First-principles data

trigonal Pt₃Ga₅Si [No. 156], (0001) slab by PET-MAD, on a structure that it relaxed and DFT didn't → COOH adsorption energy from relaxation with a machine-learned potential -0.86 eV, HCOO adsorption energy from relaxation with a machine-learned potential -1.48 eV, ΔE_ads(COOH) − ΔE_ads(HCOO) (MLIP energies, MLIP-optimized structure) 0.62 eV